Computed values

SCAN gives Mn₃CoNi₄ in P4/mmm, #123 (remark: another spin order may be lower) a magnetic moment of 14.60 μB per formula unit. DFT (PBE) gives CuCo₇ in P4/mmm, #123 (remark: another spin order may be lower) a magnetic moment of 11.31 μB per formula unit. PBEsol+SOC predicts that DyPtSb in I4̄m2, #119 has a magnetic moment of 0.00 μB per formula unit. DFT (r2SCAN) gives Mn8Ir in I4/mmm a magnetic moment of 0.00 μB per formula unit. DFT (PBEsol) predicts that PtPdCo2 in C2/m (remark: another spin order may be lower) has a magnetic moment of 4.28 μB per formula unit. rVV10 gives MnCoCd₂ in P4/mmm, #123 (remark: another spin order may be lower) a magnetic moment of 4.93 μB per formula unit. DFT (LDA) predicts that MgScCoNi₃ in R3m, #160 (remark: another spin order may be lower) has a magnetic moment of 1.12 μB per formula unit. hybrid DFT (HSE06) gives LiCaAs in Pnma, #62 a magnetic moment of 0.00 μB per formula unit. r2SCAN+rVV10 predicts that Bi₂ZnO₄ in C2/m, #12 has a magnetic moment of 0.00 μB per formula unit. DFT (r2SCAN) gives PdAu₂ in I4₁/amd, #141 a magnetic moment of 0.00 μB per formula unit. r2SCAN+U predicts that Sr4Co3O9 in Cm has a magnetic moment of 0.00 μB per formula unit. WC predicts that quaternary Heusler MnCoNiSn has a magnetic moment of 4.76 μB per formula unit. HISS gives MnGa in Pm3̄m, #221 (remark: another spin order may be lower) a magnetic moment of 4.32 μB per formula unit. r2SCAN+rVV10 gives Ni₂P₂S₃Se₃ in R3, #146 a magnetic moment of 0.00 μB per formula unit. DFT (r2SCAN) gives Ti₂HO in P3̄m1, #164 a magnetic moment of 0.00 μB per formula unit. DFT (r2SCAN) gives Ta₂H₇SiAs₃O₁₈ in P1, #1 a magnetic moment of 0.00 μB per formula unit. DFT (r2SCAN) gives Th2Co2In in Immm a magnetic moment of 1.23 μB per formula unit. DFT (PBEsol) gives Sc2TiGaO in P4/mmm a magnetic moment of 0.14 μB per formula unit. r2SCAN+rVV10 gives LaHfO₂(AsO₄) in P2/c, #13 a magnetic moment of 0.00 μB per formula unit. DFT (PBE) gives GeTi2O4 in Fd-3m (remark: another spin order may be lower) a magnetic moment of 1.63 μB per formula unit. DFT (r2SCAN) gives AuBe5-type ZrNi₅ a magnetic moment of 1.55 μB per formula unit. r2SCAN+D4 gives LiBiOS in P4/nmm, #129 a magnetic moment of 0.00 μB per formula unit. DFT (r2SCAN) predicts that Ba₂Rh₃IrP₄ in P4̄m2, #115 has a magnetic moment of 0.00 μB per formula unit. BEEF-vdW gives Fe3Al2Pb in P-6m2 (remark: another spin order may be lower) a magnetic moment of 5.48 μB per formula unit.